Computed values

Calculations on Ti3PbO (Pm-3m, cubic) with HSE06 yield a cell volume V (Z = 1) of 77.55 Å³. Calculations on C16H12MnN2O4 (P-1, triclinic) with r2SCAN+rVV10 yield a cell volume V (Z = 1) of 327.2 Å³. Calculations on BAl4N2As3 (I-4m2, tetragonal) with PBEsol yield a cell volume V of 303.6 Å³ and a number of formula units Z of 2. With r2SCAN, we obtain for Au2Ag2Sn (C2/c, monoclinic) a cell volume V of 372.2 Å³ and a number of formula units Z of 4.